Calculated properties

AgBSe2 in P-1 by r²SCAN+rVV10 => K$_0$ 20 GPa
ZnNi$_2$V in P4/mmm by DFT (r2SCAN) => plasma energy ħω_p 5.1 eV, rms Fermi velocity √⟨v_F²⟩ 0.45 ×10⁶ m/s, total DOS at the Fermi level (both spins) 0.57 per eV per atom, electron–phonon coupling constant λ 0.29, transport e-ph coupling strength (λ$_{tr}$) 0.36, phonon energy at which the cumulative transport electron-phonon coupling reaches half its total 23 meV
Fe3GeN in P-4m2 by DFT (r2SCAN) => Fe 3d electron count per atom (filled states) 6.7, occupied Fe 3d band centre relative to E$_F$ -3.06 eV, Ge 4s electron count per atom (filled states) 1.6, occupied Ge 4s band centre relative to E$_F$ -9.79 eV, Ge 4p electron count per atom (filled states) 3.2, occupied Ge 4p band centre relative to E$_F$ -4.28 eV
ZnCaSrSi$_3$ in Fmmm by DFT (r2SCAN) => K$_0$ 64 GPa
PdNiTe$_6$ in R-3 by r²SCAN+rVV10 => Ni 3d electron count per atom (filled states) 8.8, occupied Ni 3d band centre relative to E$_F$ -2.65 eV, Pd 4d electron count per atom (filled states) 9.1, occupied Pd 4d band centre relative to E$_F$ -3.93 eV, Te 5s electron count per atom (filled states) 1.9, occupied Te 5s band centre relative to E$_F$ -11.68 eV
CsTlMgBr6 in P312 by r²SCAN+rVV10 => effective hole mass parallel to the ab plane 2.2 m_0
CaFe2O4-type Gd$_2$BaO$_4$ by DFT (r2SCAN) => n-type DOS effective mass 0.80 m_0, effective conduction band density of states (300 K) 1.8e+19 per cm³, gap to the next-higher conduction band in the same spin channel 0.34 eV, m$_h$* 5.7 m_0, density of states effective mass of holes 5.8 m_0, effective density of states for holes at T = 300 K 3.5e+20 per cm³
AuNCO in Pm, using the AgNCO cell parameters by rev-vdW-DF2 => absorption edge at α = 10 μm⁻¹ 1.267 eV, power reflection coefficient at 589 nm 29.20 %, n(589 nm) 2.976, 589 nm extinction coefficient 1.003, n(193 nm) 1.362, 193 nm extinction coefficient 1.719